DFT results

| crystal | symmetry | method | result |
|---|---|---|---|
| orthorhombic K2FeP2 | Ibam | r²SCAN | unit cell volume 527.6 Å³; number of formula units Z 4 |
| NaVF3 | R-3c | r2SCAN+U+rVV10 | unit cell volume (hexagonal axes, Z = 6) 370.5 Å³; volume per atom 12.35 Å³ |
| rhombohedral SiI2 | R-3 | r2SCAN+D4 | unit cell volume (hexagonal axes, Z = 18) 2295 Å³ |
| cubic MgTiIrIn | F-43m | N12 | unit cell volume 260.0 Å³; number of atoms in the cell 16; volume per atom 16.25 Å³ |